Crystal; Space group; System; Theory; Remark; Result
MgAg6F8; R-3; electrons in the conduction band; r2SCAN + SOC; The undoped crystal's own electrons and holes change the coefficient by 10 μV/K or more up to 10¹⁸ per cm³ at 900 K, and the second set's often at heavier doping and lower temperature too. Those values hang on the gap, and on giving electrons and holes the same relaxation time. r2SCAN usually makes a gap too narrow. HSE06 gives these bands a gap of 2.28 eV; "Seebeck coefficient α for a doping density of 1e+18/cm³ at 600 K -498 μV K⁻¹; Seebeck coefficient α for a doping density of 1e+19/cm³ at 600 K -303 μV K⁻¹; Seebeck coefficient α for a doping density of 1e+20/cm³ at 600 K -128 μV K⁻¹"
CoLaC2; Cc; electrons in the conduction band; HSE06 + SOC; -; "Seebeck coefficient α for a doping density of 1e+18/cm³ at 600 K -72 μV K⁻¹; Seebeck coefficient α for a doping density of 1e+19/cm³ at 600 K -187 μV K⁻¹; Seebeck coefficient α for a doping density of 1e+20/cm³ at 600 K -235 μV K⁻¹; Seebeck coefficient α for a doping density of 1e+21/cm³ at 600 K -100 μV K⁻¹"
zinc tungsten oxide; P21/c; hole carriers; r2SCAN + SOC; The undoped crystal's own electrons and holes change the coefficient by 10 μV/K or more up to 10¹⁸ per cm³ at 900 K, and the second set's often at heavier doping and lower temperature too. Those values hang on the gap, and on giving electrons and holes the same relaxation time. r2SCAN usually makes a gap too narrow. HSE06 gives these bands a gap of 2.03 eV; "Seebeck coefficient α for a doping density of 1e+18/cm³ at 600 K 578 μV K⁻¹; Seebeck coefficient α for a doping density of 1e+19/cm³ at 600 K 382 μV K⁻¹; Seebeck coefficient α for a doping density of 1e+20/cm³ at 600 K 204 μV K⁻¹; Seebeck coefficient α for a doping density of 1e+21/cm³ at 600 K 109 μV K⁻¹"
Zn3TeSe2; Cc; hole carriers; HSE06 + SOC; -; "Seebeck coefficient α for a doping density of 1e+18/cm³ at 600 K 576 μV K⁻¹; Seebeck coefficient α for a doping density of 1e+19/cm³ at 600 K 381 μV K⁻¹; Seebeck coefficient α for a doping density of 1e+20/cm³ at 600 K 201 μV K⁻¹; Seebeck coefficient α for a doping density of 1e+21/cm³ at 600 K 75 μV K⁻¹"
Zn2MgP2; P-3m1; electrons in the conduction band; HSE06 + SOC; -; "Seebeck coefficient α for a doping density of 1e+18/cm³ at 600 K -567 μV K⁻¹; Seebeck coefficient α for a doping density of 1e+19/cm³ at 600 K -370 μV K⁻¹; Seebeck coefficient α for a doping density of 1e+20/cm³ at 600 K -189 μV K⁻¹; Seebeck coefficient α for a doping density of 1e+21/cm³ at 600 K -74 μV K⁻¹"
InNa3Cl6; P-31c; electrons in the conduction band; HSE06 + SOC; -; "Seebeck coefficient α for a doping density of 1e+18/cm³ at 600 K -545 μV K⁻¹; Seebeck coefficient α for a doping density of 1e+19/cm³ at 600 K -348 μV K⁻¹; Seebeck coefficient α for a doping density of 1e+20/cm³ at 600 K -165 μV K⁻¹; Seebeck coefficient α for a doping density of 1e+21/cm³ at 600 K -33 μV K⁻¹"
lanthanum pyrosilicate; C2/m; hole carriers; r2SCAN + SOC; -; "Seebeck coefficient α for a doping density of 1e+18/cm³ at 600 K 789 μV K⁻¹; Seebeck coefficient α for a doping density of 1e+19/cm³ at 600 K 591 μV K⁻¹; Seebeck coefficient α for a doping density of 1e+20/cm³ at 600 K 394 μV K⁻¹; Seebeck coefficient α for a doping density of 1e+21/cm³ at 600 K 204 μV K⁻¹"
rhenium nitride tetrachloride; I4; hole carriers; r2SCAN + SOC; The undoped crystal's own electrons and holes change the coefficient by 10 μV/K or more up to 10¹⁹ per cm³ at 900 K, and the second set's often at heavier doping and lower temperature too. Those values hang on the gap, and on giving electrons and holes the same relaxation time. r2SCAN usually makes a gap too narrow. HSE06 gives these bands a gap of 1.87 eV; "Seebeck coefficient α for a doping density of 1e+18/cm³ at 600 K 821 μV K⁻¹; Seebeck coefficient α for a doping density of 1e+19/cm³ at 600 K 623 μV K⁻¹; Seebeck coefficient α for a doping density of 1e+20/cm³ at 600 K 425 μV K⁻¹; Seebeck coefficient α for a doping density of 1e+21/cm³ at 600 K 233 μV K⁻¹"
sodium octahydridotriborate; Pmn21; hole carriers; r2SCAN + SOC; -; "Seebeck coefficient α for a doping density of 1e+18/cm³ at 600 K 770 μV K⁻¹; Seebeck coefficient α for a doping density of 1e+19/cm³ at 600 K 571 μV K⁻¹; Seebeck coefficient α for a doping density of 1e+20/cm³ at 600 K 373 μV K⁻¹; Seebeck coefficient α for a doping density of 1e+21/cm³ at 600 K 180 μV K⁻¹"
Ca2SrAs2; P-3m1; hole carriers; HSE06 + SOC; -; "Seebeck coefficient α for a doping density of 1e+18/cm³ at 600 K 604 μV K⁻¹; Seebeck coefficient α for a doping density of 1e+19/cm³ at 600 K 407 μV K⁻¹; Seebeck coefficient α for a doping density of 1e+20/cm³ at 600 K 220 μV K⁻¹; Seebeck coefficient α for a doping density of 1e+21/cm³ at 600 K 93 μV K⁻¹"
Sr6TeSe3S2; C2/m; hole carriers; HSE06 + SOC; -; "Seebeck coefficient α for a doping density of 1e+18/cm³ at 600 K 543 μV K⁻¹; Seebeck coefficient α for a doping density of 1e+19/cm³ at 600 K 347 μV K⁻¹; Seebeck coefficient α for a doping density of 1e+20/cm³ at 600 K 168 μV K⁻¹; Seebeck coefficient α for a doping density of 1e+21/cm³ at 600 K 49 μV K⁻¹"
AgIn5Se8; P-42m; holes; r2SCAN + SOC; The undoped crystal's own electrons and holes change the coefficient by 10 μV/K or more up to 10¹⁸ per cm³ at 600 K and up to 10¹⁹ at 900 K, and the second set's often at heavier doping and lower temperature too. Those values, of which some even have their sign reversed, hang on the gap, and on giving electrons and holes the same relaxation time. r2SCAN usually makes a gap too narrow. HSE06 gives these bands a gap of 1.18 eV; "Seebeck coefficient α for a doping density of 1e+18/cm³ at 600 K 661 μV K⁻¹; Seebeck coefficient α for a doping density of 1e+19/cm³ at 600 K 538 μV K⁻¹; Seebeck coefficient α for a doping density of 1e+20/cm³ at 600 K 340 μV K⁻¹; Seebeck coefficient α for a doping density of 1e+21/cm³ at 600 K 138 μV K⁻¹"
Al4SiC4; P63mc; holes; HSE06 + SOC; -; "Seebeck coefficient α for a doping density of 1e+18/cm³ at 600 K 736 μV K⁻¹; Seebeck coefficient α for a doping density of 1e+19/cm³ at 600 K 538 μV K⁻¹; Seebeck coefficient α for a doping density of 1e+20/cm³ at 600 K 339 μV K⁻¹; Seebeck coefficient α for a doping density of 1e+21/cm³ at 600 K 136 μV K⁻¹"
strontium zirconium oxide; Imma; hole carriers; HSE06 + SOC; -; "Seebeck coefficient α for a doping density of 1e+18/cm³ at 600 K 811 μV K⁻¹; Seebeck coefficient α for a doping density of 1e+19/cm³ at 600 K 613 μV K⁻¹; Seebeck coefficient α for a doping density of 1e+20/cm³ at 600 K 416 μV K⁻¹; Seebeck coefficient α for a doping density of 1e+21/cm³ at 600 K 226 μV K⁻¹"
MgCaBaP2; Cmc21; hole carriers; HSE06 + SOC; -; "Seebeck coefficient α for a doping density of 1e+18/cm³ at 600 K 547 μV K⁻¹; Seebeck coefficient α for a doping density of 1e+19/cm³ at 600 K 352 μV K⁻¹; Seebeck coefficient α for a doping density of 1e+20/cm³ at 600 K 176 μV K⁻¹; Seebeck coefficient α for a doping density of 1e+21/cm³ at 600 K 64 μV K⁻¹"
BeCd3Se4; P-43m; electrons in the conduction band; r2SCAN + SOC; -; "Seebeck coefficient α for a doping density of 1e+18/cm³ at 600 K -337 μV K⁻¹; Seebeck coefficient α for a doping density of 1e+19/cm³ at 600 K -156 μV K⁻¹; Seebeck coefficient α for a doping density of 1e+20/cm³ at 600 K -48 μV K⁻¹"